First-principles data

[TM] Ti7VC4 (R3m): energy of formation = -0.7 eV/atom
[r2SCAN+rVV10] Li4Ce3Se8 (R-3m): energy of formation = -1.6 eV/atom
[r2SCAN+rVV10] C24H14O (P21): energy of formation = 0.0 eV/atom
[r2SCAN+rVV10] triclinic AgSc₂O₆P (No. 2): energy of formation = -2.8 eV/atom